{"formula": "CaPb3Ga4O10 (calcium lead gallium oxide)", "sg": "P1, no. 1", "xc": "r2SCAN", "volume of the conventional unit cell [Å³]": 239.2, "number of atoms in the cell": 18, "volume per atom [Å³]": 13.29}
{"formula": "RuPN", "sg": "P21/c, no. 14", "xc": "PBEsol", "volume of the conventional unit cell (12 atoms) [Å³]": 136.7, "volume per atom [Å³]": 11.39}
{"formula": "RuPdP (ruthenium palladium phosphide)", "sg": "F-43m, no. 216", "xc": "BEEF-vdW", "volume of the conventional unit cell (Z = 4) [Å³]": 177.0}
{"formula": "Si2Se3S", "sg": "C2, no. 5", "xc": "PET-OMat-S (machine-learned potential)", "volume of the conventional unit cell [Å³]": 320.7, "number of formula units Z": 2}
{"formula": "NdB4", "sg": "P4/mbm", "xc": "PET-OMat (a learned potential that was trained on PBE), at its own relaxed structure and not DFT's", "volume of the conventional unit cell [Å³]": 215.8, "number of atoms in the cell": 20}
{"formula": "InAl2N2As", "sg": "P3m1, no. 156", "xc": "PBEsol", "volume of the conventional unit cell (6 atoms) [Å³]": 94.48}
{"formula": "Fe6TeO12", "sg": "R-3, no. 148", "xc": "r2SCAN", "volume of the conventional unit cell (hexagonal axes, 57 atoms) [Å³]": 586.0}
{"formula": "Ti6CN2", "sg": "P42/mnm", "xc": "r2SCAN", "volume of the conventional unit cell [Å³]": 225.7, "number of formula units Z": 2}